monolayer MoSSe (Se side down) on Al(111)
functional: r²SCAN+rVV10
unrelaxed W_sep: 0.396 J/m^2
interface distance d: 3.33 Å
work function Φ of the contact: 4.18 eV
vacuum-level shift ΔE_vac upon sheet adsorption: 0.900 eV

HfSiS/1L-BiOCl contact
functional: r²SCAN+rVV10
unrelaxed W_sep: 0.232 J/m^2
interface distance d: 3.23 Å
work function Φ of the contact: 4.74 eV
vacuum-level shift ΔE_vac upon sheet adsorption: -0.00828 eV

Mo(111)/1L-ZrS2 contact
functional: r²SCAN+rVV10
remark: the sheet didn't stay whole
unrelaxed W_sep: 2.465 J/m^2
interface distance d: 1.628 Å
work function Φ of the contact: 4.033 eV
vacuum-level shift ΔE_vac upon sheet adsorption: 1.192 eV

NbC(100)/1L-InSe contact
functional: r²SCAN+rVV10
unrelaxed W_sep: 0.512 J/m^2
interface distance d: 3.087 Å
work function Φ of the contact: 3.656 eV
vacuum-level shift ΔE_vac upon sheet adsorption: 0.466 eV

monolayer GaSe on Ti3C2Cl2
functional: r²SCAN+rVV10
unrelaxed W_sep: 0.225 J/m^2
interface distance d: 3.457 Å
work function Φ of the contact: 4.527 eV
vacuum-level shift ΔE_vac upon sheet adsorption: 0.053 eV

Cr(110)/1L-PbI2 contact
functional: r²SCAN+rVV10
remark: the sheet didn't stay whole
unrelaxed W_sep: 2.30 J/m^2
interface distance d: 2.36 Å
work function Φ of the contact: 5.05 eV
vacuum-level shift ΔE_vac upon sheet adsorption: -0.416 eV

1T-TaS2/1L-GeSe contact
functional: r²SCAN+rVV10
unrelaxed W_sep: 0.361 J/m^2
interface distance d: 3.14 Å
work function Φ of the contact: 5.19 eV

Ag(111)/1L-GaTe contact
functional: r²SCAN+rVV10
unrelaxed W_sep: 0.631 J/m^2
interface distance d: 2.751 Å
work function Φ of the contact: 4.279 eV

HfN(100)/1L-MoSSe (Se side down) contact
functional: r²SCAN+rVV10
unrelaxed W_sep: 1.18 J/m^2
interface distance d: 2.93 Å
work function Φ of the contact: 2.24 eV
vacuum-level shift ΔE_vac upon sheet adsorption: 2.52 eV

monolayer WSSe (S side down) on graphite
functional: r²SCAN+rVV10
unrelaxed W_sep: 0.329 J/m^2
interface distance d: 3.44 Å
work function Φ of the contact: 4.31 eV
vacuum-level shift ΔE_vac upon sheet adsorption: -0.511 eV

Hf(0001)/1L-WS2 contact
functional: r²SCAN+rVV10
remark: the sheet didn't stay whole
unrelaxed W_sep: 2.66 J/m^2
interface distance d: 1.80 Å
work function Φ of the contact: 4.57 eV
vacuum-level shift ΔE_vac upon sheet adsorption: -0.0144 eV

monolayer ZrS3 on Ca2N
functional: r²SCAN+rVV10
remark: the sheet didn't stay whole
unrelaxed W_sep: 3.242 J/m^2
interface distance d: 2.329 Å
work function Φ of the contact: 3.624 eV
vacuum-level shift ΔE_vac upon sheet adsorption: 1.442 eV